Simulation summary

## Nd<sub>3</sub>CuSiS<sub>7</sub> (P6<sub>3</sub>, No. 173)
r2SCAN results
Fröhlich coupling constant α for electrons: 1.44
polaron binding energy E<sub>pol</sub> (electron): 47 meV
electron polaron effective mass: 0.98 m0
hole–LO-phonon Fröhlich coupling α<sub>h</sub>: 2.09
E<sub>bind</sub> of the hole polaron: 68 meV
effective mass of the hole polaron: 2.2 m0

## zircon-type ZrSiO<sub>4</sub>, substitutional phosphorus impurity at the silicon site complexed with a hydrogen interstitial
r2SCAN results
pairing energy (P<sub>Si</sub><sup>+1</sup> + H<sub>i</sub><sup>+1</sup> -> (P<sub>Si</sub>-H<sub>i</sub>)<sup>+2</sup>, > 0 is attractive): -0.34 eV
pairing energy (P<sub>Si</sub><sup>+1</sup> + H<sub>i</sub><sup>-1</sup> -> (P<sub>Si</sub>-H<sub>i</sub>)<sup>0</sup>, > 0 is attractive): 0.57 eV
pairing energy (P<sub>Si</sub><sup>-1</sup> + H<sub>i</sub><sup>-1</sup> -> (P<sub>Si</sub>-H<sub>i</sub>)<sup>-2</sup>, > 0 is attractive): 0.16 eV

## RbHgPd<sub>2</sub>F<sub>8</sub> (P-1, No. 2)
r2SCAN results
site-projected magnetic moment of Pd: 0.30 Bohr magnetons

## Ba<sub>2</sub>Sr<sub>6</sub>Ca (C2/m, No. 12)
r2SCAN results
minimum Sr–Ca interatomic distance: 4.06 angstrom
closest Sr–Sr contact distance: 4.16 angstrom
minimum Ba–Sr interatomic distance: 4.24 angstrom

## C<sub>24</sub>H<sub>40</sub>N<sub>2</sub>O<sub>12</sub> (P-1, No. 2)
r2SCAN+rVV10 results
carbon 2p occupation number per atom: 2.7
C 2p-band center vs. VBM (occupied states): -5.32 eV
hydrogen 1s occupation number per atom: 0.6
H 1s-band center vs. VBM (occupied states): -6.21 eV
oxygen 2p occupation number per atom: 4.8
O 2p-band center vs. VBM (occupied states): -4.12 eV

## Cu<sub>2</sub>ZrTeSe<sub>2</sub> (C2/m, No. 12)
r2SCAN results
elastic constant C<sub>46</sub>: 1.3 GPa

## Ba<sub>2</sub>TiO<sub>4</sub> (001) [P2<sub>1</sub>/c] covered by C (0001) [P6<sub>3</sub>/mmc]
r2SCAN+rVV10 results
remark: this method failed a lab check: work of separation
interfacial work of separation: 0.286 J/m2

## CaSb2TiO6 (R3)
PBEsol results
remark: without LO-TO splitting
ω<sub>max</sub>(Γ): 675 cm^-1

## SrCaO<sub>2</sub> (P4/mmm, No. 123)
r2SCAN+D3(BJ) results
average ε<sub>∞</sub>: 3.536
mean long-wavelength refractive index: 1.881
birefringence Δn (n<sub>e</sub> − n<sub>o</sub>): 0.000

## LuAg<sub>3</sub>Br<sub>6</sub> (P2/m, No. 10)
r2SCAN+rVV10 results
V/N: 27.9 Å³/atom

## TlScP<sub>2</sub>S<sub>6</sub> (Fdd2, No. 43)
r2SCAN+rVV10 results
electron m* (∥ a): 4.6 m0
electron mass parallel to the c-axis: 5.4 m0
electron effective mass m<sub>e</sub>* along the b direction: 6.2 m0

## MoTi<sub>3</sub>C<sub>2</sub>Si<sub>2</sub> (Pmm2, No. 25)
HISS results
calculated E<sub>g</sub>: 0.00 eV

## In<sub>6</sub>S<sub>7</sub> (P2<sub>1</sub>/m, No. 11), conduction-band electrons
r2SCAN+SOC results
remark: The undoped crystal's own electrons and holes change the coefficient by 10 μV/K or more up to 10¹⁸ per cm³ at 600 K and up to 10¹⁹ at 900 K, and the second set's often at heavier doping and lower temperature too. Those values hang on the gap, and on giving electrons and holes the same relaxation time. r2SCAN usually makes a gap too narrow. HSE06 gives these bands a gap of 0.81 eV
maximum power factor per unit relaxation time (PF/τ) for Seebeck magnitudes ≥ 100 μV/K at room temperature: 6.4 ×10¹⁰ W/(m K² s)

## AcAsS (P21/m), elements: metals
r2SCAN results
lowest E<sub>f</sub> (antisite pair): 5.03 eV

## Ge<sub>3</sub>AsTe<sub>6</sub> (P2<sub>1</sub>/m, No. 11)
r2SCAN+rVV10 results
calculated band gap with SOC: 0.00 eV

## SrSF (C2/m, No. 12)
PBEsol results
lowest zone-center optical phonon frequency (negative if imaginary): 93.89 cm^-1
average ε<sub>∞</sub>: 3.862
mean long-wavelength refractive index: 1.965

## Zr<sub>3</sub>Mo<sub>3</sub>C<sub>4</sub> (C2, No. 5)
HSE06 results
formation energy from the elements: -0.42 eV per atom

## CaZn5 (P6/mmm)
r2SCAN results
mean atoms-in-molecules (AIM) basin volume for Ca: 14.2 Å3
mean atoms-in-molecules (AIM) basin volume for Zn: 17.6 Å3

## PtTa<sub>2</sub>S<sub>4</sub>Se<sub>2</sub> (C2/m, No. 12)
rVV10 results
V/N: 21.0 Å³/atom

## Bi<sub>2</sub>MnCrO<sub>6</sub> (P1, No. 1)
r2SCAN+U results
elastic constant C<sub>24</sub>: -24.5 GPa
elastic constant C<sub>25</sub>: 1.9 GPa
elastic constant C<sub>26</sub>: -3.7 GPa
elastic constant C<sub>34</sub>: -22.9 GPa
elastic constant C<sub>35</sub>: -7.1 GPa
elastic constant C<sub>36</sub>: -0.9 GPa

## Rb<sub>2</sub>AgF<sub>5</sub> (P4/mmm, No. 123)
r2SCAN results
electron DOS mass m<sub>de</sub>: 6.7 m0
effective density of states in the conduction band at room temperature: 4.3e+20 per cm³
separation between the lowest conduction band and the next one of the same spin: 0.83 eV
valence band DOS mass: 27 m0
hole effective density of states (Nv) at room temperature: 3.5e+21 per cm³
separation of the two highest valence bands in the VBM spin channel: 0.59 eV

## Hf<sub>2</sub>ZrPd<sub>4</sub>P<sub>4</sub> (Pm, No. 6)
r2SCAN results
elastic constant C<sub>46</sub>: -1.3 GPa

## Mg<sub>3</sub>Zn<sub>4</sub>Al<sub>2</sub> (C2/m, No. 12)
r2SCAN results
reflectivity (450 nm): 78 %
reflectivity (550 nm): 80 %
reflectivity (633 nm): 79 %
reflectivity (650 nm): 79 %

## KTlH<sub>2</sub>I<sub>4</sub> (I422, No. 97)
HSE06 results
V/N: 35.5 Å³/atom